First-principles data

## trigonal MgZrTeO6 in P-31c
hybrid DFT (HSE06) results
calculated E_g: 4.75 eV